DFT results

Task: estimate the r²SCAN result for Y2PtAl6Ge4 in R-3m, no. 166.
Answer: imaginary dielectric function ε_2 (interband only) at 3 eV 17 and imaginary dielectric function ε_2 (interband only) at 5 eV 13

Q: What does r²SCAN+rVV10 give for CaLa2As3 in P-3m1, no. 164?
A: The imaginary dielectric function ε_2 (interband only) at 3 eV is 6.0 and the imaginary dielectric function ε_2 (interband only) at 5 eV is 7.4.

Q: What does r²SCAN give for Zr3Ni7As4 in C2/m, no. 12?
A: The imaginary dielectric function ε_2 (interband only) at 3 eV is 15 and the imaginary dielectric function ε_2 (interband only) at 5 eV is 9.1.

Q: What does r²SCAN give for TlCuPaS4 in P21/m, no. 11?
A: The imaginary dielectric function ε_2 (interband only) at 0.5 eV is 0.00, the imaginary dielectric function ε_2 (interband only) at 0.75 eV is 0.70, the imaginary dielectric function ε_2 (interband only) at 1 eV is 3.0, the imaginary dielectric function ε_2 (interband only) at 1.25 eV is 2.9, the imaginary dielectric function ε_2 (interband only) at 1.5 eV is 5.6 and the imaginary dielectric function ε_2 (interband only) at 2 eV is 11.